Computed values

* Ga2GeSe4 in Cccm: r²SCAN with spin–orbit coupling spin splitting ΔE_VB 0.00 meV, valence-band spin-splitting constant 0.00 eV Å, spin-orbit-induced spin splitting in the conduction band 0.00 meV, conduction band spin splitting parameter α_c 0.00 eV Å
* BaPbBO3Br in P3: DFT-PBEsol relative permittivity ε_r (electronic contribution, averaged over directions) 3.473, directionally averaged long-wavelength refractive index 1.864, birefringence Δn (n_e − n_o) -0.023
* Y2Ni4RuGe3 in P-4m2: r²SCAN with spin–orbit coupling magnetic anisotropy energy density -0.23 MJ/m³, magnetic anisotropy energy (MAE) -0.23 meV per magnetic atom, spin contribution to the magnetization 0.14 T
* MgZnCdSnSe4 in I-4: MACE-MPA-0 (machine-learned potential) lowest zone-center optical phonon frequency (negative if imaginary) 33.46 cm-1
* Ba2ZnNpS5 in Cmc21: r²SCAN+rVV10 ΔH_f -2.0 eV per atom
* ordered HfPtCuIn0.5Al0.5 in P-4m2: DFT-r2SCAN CIE 1976 lightness 72, CIELAB a* (+ red, − green) 7, b* coordinate in CIELAB colour space 4, C* 8
* Ba2LaInS5 in Cmc21, at 300 K: r²SCAN+rVV10 phonon thermal conductivity along the a axis 2.4 W/(m·K), κ_ph ∥ b 0.69 W/(m·K), LTC along the c-axis 0.97 W/(m·K)
* Hf3TiS2Se6 in P3m1: SOGGA11 (remark: doubtful: the gap is so narrow that the bands may be inverted) harmonic average of the effective mass of holes over crystal directions 0.271 m_0